{"compound": "monoclinic ordered Hf2Te2.5S0.5", "space_group": "No. 12", "method": "PET-MAD-S 1.6 (machine-learned potential)", "lowest optical phonon at the zone centre (negative if imaginary) [cm⁻¹]": 46.21}
{"compound": "calcite calcium carbonate", "system": "+2.25% biaxial strain parallel to (10-10)", "method": "DFT (r2SCAN)", "lowest optical phonon at the zone centre (negative if imaginary) [cm⁻¹]": 98.22, "mean lattice thermal conductivity at 300 K [W/(m K)]": 3.104, "lattice thermal conductivity across the c axis at 300 K [W/(m K)]": 3.106, "lattice thermal conductivity along the c axis at 300 K [W/(m K)]": 3.099, "mean lattice thermal conductivity at 300 K with a single isotope of each element [W/(m K)]": 3.121, "measured": "unstrained CaCO3 (R-3c): thermal conductivity = 4.64 W/(m K) (in the basal plane, 273 K); unstrained CaCO3 (calcite, R-3c): thermal conductivity = 4.64 W/(m K), thermal conductivity = 0.0551 W/(cm K) (single crystal, along c, 273.2 K)"}
{"compound": "trigonal GePb", "space_group": "No. 156", "method": "DFT (r2SCAN)", "lowest optical phonon at the zone centre (negative if imaginary) [cm⁻¹]": 14.44}
{"compound": "hexagonal CsIrTe2", "space_group": "No. 194", "method": "SOGGA11", "lowest optical phonon at the zone centre (negative if imaginary) [cm⁻¹]": 18.98}
{"compound": "Ba2Hg", "space_group": "I4/mmm", "method": "MACE-MPA-0 (machine-learned potential)", "lowest optical phonon at the zone centre (negative if imaginary) [cm⁻¹]": 56.95}
{"compound": "HfCoGe2", "space_group": "P4/nmm", "system": "+4.5% biaxial strain in the (110) plane", "method": "PET-OMat-S (machine-learned potential)", "lowest optical phonon at the zone centre (negative if imaginary) [cm⁻¹]": 66.51}
{"compound": "HfTiN2O", "space_group": "I4mm", "system": "+0.8% biaxial strain in the (110) plane", "method": "DFT (r2SCAN)", "lowest optical phonon at the zone centre (negative if imaginary) [cm⁻¹]": 175.2, "mean electronic relative permittivity": 6.308, "long-wavelength refractive index (mean over directions)": 2.512}
{"compound": "rhombohedral FeInLa2O6", "space_group": "No. 148", "method": "hybrid DFT (HSE06)", "remark": "not the ground state", "lowest optical phonon at the zone centre (negative if imaginary) [cm⁻¹]": 16.27}
{"compound": "monoclinic Pb4SnTe5", "space_group": "No. 12", "method": "PET-MAD-S 1.6 (machine-learned potential)", "lowest optical phonon at the zone centre (negative if imaginary) [cm⁻¹]": 28.83}
{"compound": "tetragonal Sn4SrY", "space_group": "No. 119", "method": "SevenNet-0 (machine-learned potential)", "remark": "doubtful: it relaxed to a cell whose proportions differ from the given one's by over 8%", "lowest optical phonon at the zone centre (negative if imaginary) [cm⁻¹]": -37.19}
{"compound": "PdAuIn2", "space_group": "Fm-3m", "method": "PET-OMat-S (machine-learned potential)", "lowest optical phonon at the zone centre (negative if imaginary) [cm⁻¹]": 74.28}
{"compound": "hexagonal CoGa2Ti6", "space_group": "No. 189", "method": "MACE-MPA-0 (machine-learned potential)", "lowest optical phonon at the zone centre (negative if imaginary) [cm⁻¹]": 93.03}
{"compound": "PbSe2", "space_group": "I4/mcm", "system": "+1.5% biaxial strain in the (001) plane", "method": "PET-MAD-S 1.6 (machine-learned potential)", "lowest optical phonon at the zone centre (negative if imaginary) [cm⁻¹]": -25.57}
{"compound": "Hf2TiTe6", "space_group": "P-3m1", "system": "+2% biaxial strain in the (0001) plane, other dimensions held", "method": "rVV10", "lowest optical phonon at the zone centre (negative if imaginary) [cm⁻¹]": 16.97}
{"compound": "L12 Co3Ti", "space_group": "No. 221", "method": "DFT-LDA", "lowest optical phonon at the zone centre (negative if imaginary) [cm⁻¹]": 193.5}
{"compound": "rhombohedral C2MoSi", "space_group": "No. 160", "method": "PET-OMAD-S (machine-learned potential)", "lowest optical phonon at the zone centre (negative if imaginary) [cm⁻¹]": 147.1}
{"compound": "HfMoS3Te", "space_group": "P3m1", "method": "rVV10", "lowest optical phonon at the zone centre (negative if imaginary) [cm⁻¹]": 22.10}
{"compound": "tetragonal ordered Zn2Se0.5S0.5Po", "space_group": "No. 82", "system": "+3% strain along [110], no Poisson relaxation", "method": "hybrid DFT (HSE06)", "lowest optical phonon at the zone centre (negative if imaginary) [cm⁻¹]": 53.54}
{"compound": "monoclinic Ag2AuO6Pd3", "space_group": "No. 10", "method": "SevenNet-0 (machine-learned potential)", "lowest optical phonon at the zone centre (negative if imaginary) [cm⁻¹]": 54.23}
{"compound": "cubic AlMnNiRu", "space_group": "No. 216", "system": "under uniaxial strain of +0.75% in the [001] direction", "method": "DFT (r2SCAN)", "lowest optical phonon at the zone centre (negative if imaginary) [cm⁻¹]": 208.7}
{"compound": "HfSSe", "space_group": "P3m1", "system": "+1% biaxial strain in the (0001) plane", "method": "PET-OMAD-S+D3(BJ) (machine-learned potential)", "lowest optical phonon at the zone centre (negative if imaginary) [cm⁻¹]": 21.03}
{"compound": "tetragonal CoGa3La", "space_group": "No. 107", "method": "DFT (PBEsol)", "lowest optical phonon at the zone centre (negative if imaginary) [cm⁻¹]": 70.60, "resistivity from phonons at 300 K (in the basal plane) [μΩ cm]": 41.37, "resistivity from phonons at 300 K (along c) [μΩ cm]": 68.86, "electron-phonon coupling constant λ": 0.737, "electrons' mean free path at 300 K [nm]": 3.010}
{"compound": "orthorhombic ordered ZrMoAl0.75Ga0.25", "space_group": "No. 38", "method": "DFT (r2SCAN)", "lowest optical phonon at the zone centre (negative if imaginary) [cm⁻¹]": 38.76}
{"compound": "Ag2B", "space_group": "P63/mmc", "method": "SevenNet-0 (machine-learned potential)", "lowest optical phonon at the zone centre (negative if imaginary) [cm⁻¹]": -36.12}